When fcc Pt(110) deposited on monoclinic Ga2O3(100) is calculated with r2SCAN+rVV10, the shortest distance across is 2.27 Å and the interface dipole is 0.738 eV.